Computed values

With r²SCAN+U, we obtain for triclinic Y$_{4}$NiCr$_{3}$O$_{12}$ in P$\bar{1}$ a volume per atom of 10.9 Å³/atom.

With MS0, we obtain for monoclinic La$_{4}$SbP$_{2}$S in P2/m a volume per atom of 28.9 Å³/atom.